Calculations on erbium incorporated on the strontium sublattice in Cu2SrO4 in I4_1/a, No. 88 (in equilibrium with the phases into which the crystal would decompose) with r2SCAN with HSE06 band edges (remark: further charges may be stable) yield a defect formation energy at mid-gap of -0.40 eV.

With r2SCAN, we obtain for Zn5AuPd4 in P4/mmm, No. 123 an interband contribution to ε_2 at 0.5 eV of 70, an interband contribution to ε_2 at 0.75 eV of 31, an interband contribution to ε_2 at 1 eV of 19, an interband contribution to ε_2 at 1.25 eV of 10, an interband contribution to ε_2 at 1.5 eV of 7.5 and an interband contribution to ε_2 at 2 eV of 6.8.

With r2SCAN, we obtain for Sn2Co2Zr in Pmmn, No. 59 (remark: metallic, and in good metals electrons carry most of the heat) a B/G of 2.10, a speed of longitudinal sound waves of 4.95 km/s, a shear-wave speed c_s of 2.67 km/s, an average elastic wave velocity v_m of 2.98 km/s, a Debye temperature θ_D of 341 K and a minimum phonon thermal conductivity of 0.84 W/mK.

Calculations on a film of a-Ca0.9Hf0.1O1.1 on GaN with r2SCAN with hybrid band edges (remark: a learned potential made the glass; this method failed a lab check: barrier for electrons) yield an electron tunneling barrier of 1.113 eV.

With r2SCAN+rVV10, we obtain for WMoTeS3 in P3m1 an elastic constant C11 of 211 GPa, an elastic constant C12 of 58.6 GPa, an elastic constant C13 of 10.9 GPa, an elastic constant C33 of 50.7 GPa, an elastic constant C44 of 15.8 GPa and an elastic constant C14 of -0.1 GPa.

With HSE06, we obtain for AlSbO4 in Cmcm, No. 63 a formation energy per atom of -1.92 eV atom⁻¹.

Calculations on Na4OAt2 in I4/mmm, No. 139 with HSE06 yield a theoretical smallest direct gap of 2.97 eV, a theoretical E_g (with SOC) of 2.57 eV and a theoretical lowest direct energy gap with spin–orbit effects of 2.57 eV.

With r2SCAN, we obtain for Sn2In2Rh3 in R-3m, No. 166 a L* of 75, a CIELAB red-green coordinate a* of 5, a b* value of 3 and a chroma (C*_ab) of 6.

With r2SCAN, we obtain for CaAg4In6 in I-42m a mean atomic volume of 24.1 Å3/atom.

With PBEsol+DMFT at 600 K with a fixed double counting, we obtain for Ni2Y in Fd-3m, No. 227 (double counting: fixed, bands: pbesol, kelvin: 600) a magnetic-ion character at the poorer band edge in DMFT, set to 0 if gapless or if a wide band determines the gap of 0.00 %.

With HSE06, we obtain for In2Ca3P4 in Pnnm, No. 58 a theoretical VBM–CBM gap of 1.48 eV.

Calculations on GeBi2Te4/HfNCl bilayer with r2SCAN+rVV10 with HSE06 band edges (remark: this method failed a lab check: barrier for holes) yield a valence band offset E_v(HfNCl) − E_v(GeBi2Te4) of -2.17 eV.

With r2SCAN+rVV10, we obtain for non-crystalline C-B-H (23 at.% B and 14 at.% H, balance C, ρ = 1.916 g/cm³) (remark: a learned potential made the glass) a modulus of elasticity of 180.570 GPa, a mean coordination number of 3.399, a bond length averaged over all bonds of 1.526 Å, an energy of formation of 0.354 eV atom⁻¹ and a mean normal stress (positive in compression) of 0.779 GPa.

With HSE06, we obtain for Al2Ga2P3N in R3m, No. 160 a theoretical VBM–CBM gap of 1.04 eV.

Calculations on Pd4CaBaSi4 in C2, No. 5 with r2SCAN yield a theoretical VBM–CBM gap of 0.00 eV.

With r2SCAN with HSE06 band edges, we obtain for a phosphorus antisite on the gallium site in chalcopyrite AlGaP2 a N_unpaired (q = +2) of 0.00, a N_unpaired (q = +1) of 1, a N_unpaired (q = 0) of 0.00 and a N_unpaired (q = -1) of 1.

Calculations on Rh4LaCaGe4 in P4/mmm, No. 123 with r2SCAN yield a modulus of rigidity of 65.1 GPa, a modulus of elasticity of 165 GPa, a Poisson's ratio of 0.27, a theoretical density of 8.01 g/cm3, a bulk modulus under hydrostatic loading of 119 GPa and a universal elastic anisotropy (A_U) of 0.27.

With r2SCAN+rVV10, we obtain for SnPd4Sb12 in Im-3, No. 204 an interband contribution to ε_2 at 3 eV of 18 and an interband contribution to ε_2 at 5 eV of 6.2.

With r2SCAN, we obtain for Cu3VTe2S2 in Cmm2 a dE_g/dP of -7.4 meV/GPa, a theoretical derivative of the band gap with respect to ln V of 0.30 eV, a theoretical volume deformation potential of the minimum direct band gap of -0.12 eV and a bulk modulus under hydrostatic loading of 40.7 GPa.

Calculations on Mg5Cu4Zn in P4/mmm with r2SCAN yield a g(E_F) of 0.28 per eV per atom.

Calculations on HgRu4Sc5 in P4/mmm, No. 123 with r2SCAN yield a dip position in the reflection spectrum of 660 nm and a minimum reflectance of the dip of 40 %.

With r2SCAN, we obtain for AlAuPd5 in P4/mmm, No. 123 an interband contribution to ε_2 at 3 eV of 10 and an interband contribution to ε_2 at 5 eV of 5.3.

With HSE06, we obtain for Cl_i diffusion in zinc-blende ZnSe (q = -1) (remark: this method missed its lab check) an E_mig for diffusion in three dimensions of 0.86 eV.

Calculations on the (11-1) Mn(H2PO4)2·2H2O surface in P2_1/c, No. 14 (top layer H, then half a plane of O, O, H, P, H, H2O, O, half a plane of O, H, H, O, O and O) with r2SCAN+U+rVV10 yield a magnetization integrated within the sphere around each topmost Mn atom of 4.21 μ_B.

With r2SCAN, we obtain for MgCd5Hg2Se8 in Cm a formation energy per atom of -0.72 eV atom⁻¹.

Calculations on Al2Se2S in Imm2, No. 44 (at 300 K) with r2SCAN+rVV10 yield a median speed of heat-carrying phonons along the highest-κ direction of 2.1 km/s and a median heat-carrier lifetime in the most thermally conductive direction of 25 ps.

Calculations on Zn(H2PO4)2·2H2O in P2_1/c, No. 14 with r2SCAN+rVV10 yield an elastic constant C44 of 35.0 GPa, an elastic constant C55 of 24.5 GPa, an elastic constant C66 of 25.8 GPa, an elastic constant C15 of -13.7 GPa, an elastic constant C25 of -4.6 GPa and an elastic constant C35 of -18.3 GPa.

Calculations on PtWHf2 in P4/mmm, No. 123 with PET-OMAD-S (machine-learned potential) yield a Voigt–Reuss–Hill shear modulus of 62.75 GPa, a Young's modulus E in the Hill approximation of 168.4 GPa, an elastic stiffness c11 of 239.4 GPa, an elastic stiffness c12 of 168.3 GPa, an elastic stiffness c13 of 131.1 GPa and an elastic stiffness c33 of 261.6 GPa.

With r2SCAN, we obtain for ThZn2 in P6/mmm a modulus of rigidity of 32.5 GPa, a modulus of elasticity of 85.9 GPa, a Poisson's ratio of 0.32, a theoretical density of 9.37 g/cm3, a bulk modulus under hydrostatic loading of 76.1 GPa and a universal elastic anisotropy (A_U) of 1.4.

Calculations on WSSe on ZrSe2 with r2SCAN+rVV10 yield an areal binding energy of 15.86 meV/Å^2, an interface spacing of 3.466 Å and an interface dipole barrier of -0.115 eV.

With HSE06, we obtain for Y on Zr's site next to a vacancy of O in HfZrO4 in Pc (an ordered alloy) a net magnetic moment of the defect with charge +2 of 1 μ_B, a net magnetic moment of the defect with charge +1 of 0 μ_B, a net magnetic moment of the defect with charge 0 of 1 μ_B, a net magnetic moment of the defect with charge -1 of 0 μ_B and a net magnetic moment of the defect with charge -3 of 0 μ_B.

Calculations on CdSiO3 in P21/c with r2SCAN+D4 yield a formation energy per atom of -2.40 eV atom⁻¹. Experimentally, it has a formation enthalpy of -1189 kJ/mol (monoclinic, 298 K).